Calculated properties

rhombohedral Li5NCl2 (R-3m) by PET-MAD-S 1.6+D3(BJ) (machine-learned potential) -> unit-cell volume (hexagonal axes) 315.4 Å³, number of atoms in the cell 24
tetragonal WSiC2 (P-4m2) by r²SCAN -> cell volume V 47.20 Å³, number of formula units Z 1
FeNi2 (Fmmm) by PBE -> conventional cell volume (12 atoms) 133.9 Å³, volume per atom 11.16 Å³
tetragonal LuScSi (I4/mmm) by r²SCAN -> unit cell volume 260.0 Å³, number of atoms in the cell 12
tetragonal La2ScAlO6 (I4/m) by MACE-MPA-0 (machine-learned potential) -> volume of the unit cell 244.3 Å³, number of atoms in the cell 20, volume per atom 12.22 Å³
cubic CaCr3O4 (Pm-3n) by r2SCAN+U -> volume of the unit cell 182.7 Å³, number of atoms in the cell 16
Co4P4SeS3 (R3) by PET-OMat-S (machine-learned potential) -> unit cell volume (hexagonal axes, 36 atoms) 487.9 Å³
cubic TaFe4Cu (F-43m) by r²SCAN -> volume of the unit cell 300.7 Å³, number of atoms in the cell 24
tetragonal ScZr3 (I4/mmm) by PBE -> cell volume V (8 atoms) 186.1 Å³
tetragonal AgZn2AlTe4 (I-42m) by r2SCAN+rVV10 -> volume of the conventional unit cell 466.7 Å³, number of atoms in the cell 16
Ba-122 (BaFe2As2) by PET-OMAD-S (machine-learned potential) -> conventional cell volume (10 atoms) 189.3 Å³
tetragonal MnNi6Cd (P4/mmm) by PBEsol -> volume of the unit cell (8 atoms) 92.64 Å³
hexagonal CsK4LiSb2 (P63/mmc) by r2SCAN+rVV10 -> cell volume V 659.0 Å³, number of formula units Z 2
orthorhombic NiCu7 (Cmmm) by LDA -> unit cell volume (16 atoms) 175.0 Å³
monoclinic TaNb2VS10 (Pm) by rVV10 -> volume of the unit cell (14 atoms) 383.9 Å³, volume per atom 27.42 Å³
NiCo5Pd2 (P3m1) by LDA -> volume of the unit cell (8 atoms) 89.85 Å³